DFT results

* Cu$_2$AgSb$_4$ (R$\bar{3}$m): PBEsol volume of the unit cell (hexagonal axes) 457.3 Å³, number of atoms in the cell 21, volume per atom 21.77 Å³
* Al$_3$Co$_2$Ag (P4/mmm): PBEsol volume of the unit cell 76.86 Å³, number of formula units Z 1, volume per atom 12.81 Å³
* RuMnO$_4$ (I4$_1$md): r2SCAN volume of the unit cell (24 atoms) 237.6 Å³, volume per atom 9.900 Å³
* MoNaSi$_2$O$_6$ (P$\bar{1}$): r2SCAN volume of the unit cell (Z = 2) 222.0 Å³
* Li3ClI2 (Imm2): r2SCAN volume of the unit cell 339.8 Å³, number of atoms in the cell 12
* Be$_2$CuO$_2$F (R$\bar{3}$m): r2SCAN volume of the unit cell (hexagonal axes, 18 atoms) 151.2 Å³
* Rh$_2$CuYC (P4/mmm): PBEsol volume of the unit cell (Z = 1) 69.41 Å³
* Ti2N2O (Cmc21): PBEsol volume of the unit cell (20 atoms) 324.8 Å³
* Ga2H2IBr3 (P3m1): rVV10 volume of the unit cell (8 atoms) 169.5 Å³, volume per atom 21.19 Å³
* Si2GeSn (R3m): PBE volume of the unit cell (hexagonal axes) 297.5 Å³, number of formula units Z 3
* SnCu$_2$O$_3$ (Cmc2$_1$): r2SCAN volume of the unit cell (24 atoms) 333.1 Å³
* ZrNH (F$\bar{4}$3m): r2SCAN volume of the unit cell (12 atoms) 125.5 Å³, volume per atom 10.46 Å³
* GeAlAsSe (P4/mmm): PET-OMat-S (machine-learned potential) volume of the unit cell 81.49 Å³, number of atoms in the cell 4
* CuY$_2$Ca (P4/mmm): PBEsol volume of the unit cell 111.2 Å³, number of formula units Z 1, volume per atom 27.79 Å³
* BiLa$_3$S$_3$ (C2/m): r2SCAN volume of the unit cell (28 atoms) 959.5 Å³
* MoTa$_3$ (P2/m): PET-MAD-S 1.6 (machine-learned potential) volume of the unit cell (Z = 1) 69.84 Å³